DFT results

* CuNiRhSb (F-43m, cubic): r²SCAN N(EF) including spin-orbit coupling 0.60 per eV per atom
* AgZrSnS4 (Imma): r²SCAN N(EF) including spin-orbit coupling 0.31 per eV per atom
* BiS2Zr (R-3m, rhombohedral): r²SCAN N(EF) including spin-orbit coupling 0.45 per eV per atom
* UMo13P9 (P-6m2): r²SCAN N(EF) including spin-orbit coupling 0.46 per eV per atom